Calculated properties

1T-tantalum disulphide by rev-vdW-DF2 => unit cell volume (Z = 1) 57.41 Å³
Li2MgCoN2 (R3m, #160) by r2SCAN meta-GGA (remark: not the ground state) => unit-cell volume (hexagonal axes, 18 atoms) 174.9 Å³
ordered LuTe0.5S0.5 (R3m, #160) by PET-OMat-S (machine-learned potential) => volume of the unit cell (hexagonal axes, 12 atoms) 279.3 Å³
Ra11Sb4Se5 (C2/m, #12) by r2SCAN meta-GGA => volume of the unit cell (Z = 2) 1845 Å³, volume per atom 46.13 Å³
Ca2Pt5AuAl4 (Cmmm) by r2SCAN+D3(BJ)-ATM => cell volume 425.4 Å³, number of atoms in the cell 24
TlBS3 (P2_1/c, #14) by DFT (PBE) => volume of the conventional unit cell (20 atoms) 468.0 Å³
Al2Si2S5O (Cm, #8) by DFT-LDA => cell volume 340.2 Å³, number of atoms in the cell 20
RbTiCl3 (P6_3/mmc, #194) by r2SCAN meta-GGA => unit cell volume 264.9 Å³, number of formula units Z 2
Sn5O6 (P2_1/c, #14) by r2SCAN+rVV10 => cell volume V (22 atoms) 378.4 Å³
CaCdO2 (R-3m, #166) by r2SCANh => cell volume (hexagonal axes) 158.9 Å³, number of formula units Z 3
TeSe2 (P-3m1, #164) by rev-vdW-DF2 => volume of the conventional unit cell 80.68 Å³, number of formula units Z 1
Ba3Al2Ge2 (Immm) by r2SCAN meta-GGA => cell volume 449.5 Å³, number of formula units Z 2